Compound & Symmetry & Case & Functional & Remark & Result \\
\hline
MnSbS$_2$Cl & Pnma, No. 62 & - & r2SCAN+rVV10 & - & heat of formation -0.91 eV atom⁻¹ \\
WTe$_2$(001)/TiRu(110) & - & - & r2SCAN+rVV10 & - & interface separation energy 1.68 J m-2; smallest cross-interface atomic separation 2.53 angstrom; Φ(WTe$_2$) − Φ(TiRu) -0.16 eV \\
MgHf$_2$C & R3m, No. 160 & substitutional B impurity at the C site, 1 in 7 & MS0 & doubtful: it includes the strain energy of another functional's geometry & substitution energy 1.10 eV \\
TiNb$_3$Te$_3$I$_5$ & Cm, No. 8 & (1 0 0) facet & r2SCAN+rVV10 & - & surface energy σ 0.15 J m-2 \\
La$_2$MgTiO$_6$ (lanthanum magnesium titanate) & P2$_1$/c, No. 14 & at 300 K & r2SCAN & - & median MFP of heat-carrying phonons 72 nm; κ-weighted median phonon speed 3.4 km s⁻¹; thermal-conductivity-weighted median phonon lifetime 16 ps \\
NbCuZn & P21/m & - & r2SCAN & - & Cu NQCC (absolute value) 2.59 MHz; highest ν$_{NQR}$(Cu) 1.30 MHz; electric field gradient (EFG) V$_{zz}$ at zinc nuclei 3.81 ×10²¹ V/m²; η$_Q$(Zn) 0.15; Zn NQCC (absolute value) 11.2 MHz; highest ν$_{NQR}$(Zn) 3.35 MHz \\
C$_6$H$_2$Cl$_3$NO$_2$ & P$\bar{1}$, No. 2 & - & r2SCAN+rVV10 & - & energy above the convex hull 405 meV/atom; cohesive energy 4.78 eV atom⁻¹; ρ 1.94 g/cc \\
MgAuBiTe3 & P21/m & Cd substituting for Mg, 1 in 4 & r2SCAN & - & mean density of states in a window of roughly ±0.4 eV centred on E$_F$ 0.219 states/eV per atom \\
Zr$_5$Ti$_4$Ir$_4$ & I4/m, No. 87 & (1 1 0) facet, 14.9 Å film & HSE12 & - & work function Φ 3.43 eV \\
Ba$_4$AgAu$_3$ & Pm, No. 6 & - & r2SCAN & - & bulk modulus B$_0$ 31 GPa \\
amorphous Al69Ti31 oxide & - & - & r2SCAN+rVV10 & a learned potential made the glass & harmonic lattice specific heat C$_V$ at 100 K 0.221 kJ/(kg K); harmonic lattice specific heat C$_V$ at 150 K 0.388 kJ/(kg K); harmonic lattice specific heat C$_V$ at 200 K 0.532 kJ/(kg K); harmonic lattice specific heat C$_V$ at 250 K 0.648 kJ/(kg K); harmonic lattice specific heat C$_V$ at 300 K 0.738 kJ/(kg K); harmonic lattice specific heat C$_V$ at 400 K 0.861 kJ/(kg K) \\
TaRu2P & Cmcm & - & r2SCAN & - & plasma frequency ω$_p$ 2.96 eV; square root of the mean-square Fermi velocity 3.63 ×10⁵ m/s; electrical resistivity times electron MFP 22.0 ×10⁻¹⁶ Ω m²; ħω_p,min 2.34 eV; maximum plasma frequency 3.89 eV; ρλ product along the best axis 13.4 ×10⁻¹⁶ Ω m² \\
NbMoB$_2$ & Pmc2$_1$, No. 26 & - & r2SCAN & - & electric field gradient (EFG) V$_{zz}$ at niobium nuclei -1.57 ×10²¹ V/m²; η$_Q$(Nb) 0.50; Nb NQCC (absolute value) 12.2 MHz; highest ν$_{NQR}$(Nb) 1.99 MHz; electric field gradient (EFG) V$_{zz}$ at molybdenum nuclei 2.11 ×10²¹ V/m²; η$_Q$(Mo) 0.36 \\
BaPtSi$_4$ & C2/m, No. 12 & - & r2SCAN & - & DOS at E$_F$ with SOC 0.16 per eV per atom \\
AgPb$_4$O$_4$Cl & P4/n, No. 85 & (1 0 1) facet, outermost layer Pb, subsurface OCl and AgPb, from the bulk band edges & HSE06 & - & valence band maximum below the vacuum level 5.98 eV \\
MnZr$_2$TaO$_8$ & C2/m, No. 12 & - & r2SCAN+U & - & average QTAIM charge of Mn 1.88 e; average QTAIM charge of Zr 2.71 e; average QTAIM charge of Ta 3.07 e; average QTAIM charge of O -1.30 e \\